formula; space group; functional; remark; result
CuCoSnSe4; Imma; PET-OMat-S (machine-learned potential); -; "volume of the unit cell (Z = 4) 596.9 Å³; volume per atom 21.32 Å³"
GaAgPt2; P4/mmm; r2SCAN; -; "unit cell volume 61.56 Å³; number of formula units Z 1"
Al2CoPd6; Fmmm; MACE-MPA-0 (machine-learned potential); not the ground state; unit-cell volume (Z = 4) 525.4 Å³
LiSi11BO24; P1; r2SCAN; -; "unit-cell volume 1523 Å³; number of formula units Z 2; volume per atom 20.58 Å³"
TbTl4Te5; P3m1; r2SCAN+rVV10; -; cell volume V (Z = 1) 351.7 Å³
VZrN2; Pmma; r2SCAN; -; "unit cell volume 84.72 Å³; number of formula units Z 2; volume per atom 10.59 Å³"
Rh4Sc; I4/m; r2SCAN; -; unit-cell volume (Z = 2) 146.9 Å³
BaAg2SnS4; I222; PBE; -; unit cell volume (16 atoms) 419.4 Å³
AgScS2; P3m1; MACE-MPA-0 (machine-learned potential); -; "unit cell volume 85.06 Å³; number of atoms in the cell 4; volume per atom 21.27 Å³"
ReNbCl6; Fm-3m; r2SCAN; -; "unit cell volume 915.8 Å³; number of atoms in the cell 32"
Ti3HfO8; P-4m2; HSE06; -; "unit cell volume 143.6 Å³; number of formula units Z 1; volume per atom 11.97 Å³"
Ga4SiGe3O14; R-3m; r2SCAN+D3(BJ); -; "unit cell volume (hexagonal axes) 613.1 Å³; number of formula units Z 3; volume per atom 9.289 Å³"
GaIn3As3Sb; Cm; LDA; -; "conventional cell volume 437.7 Å³; number of formula units Z 2"
TiRhZn; P-3m1; r2SCAN; -; "unit cell volume (Z = 2) 86.52 Å³; volume per atom 14.42 Å³"
Ga3Zr8Ge11AsTe; Amm2; r2SCAN; -; volume of the conventional unit cell (Z = 2) 898.6 Å³
TiVTa6; P4/mmm; PET-MAD-S 1.6 (machine-learned potential); -; unit cell volume (8 atoms) 139.7 Å³